Task: estimate the GFN1-xTB (tight binding) result for HfN₈Si₄Zr (Pm, no. 6).
Answer: unit cell volume 180.6 Å³, number of formula units Z 1 and volume per atom 12.90 Å³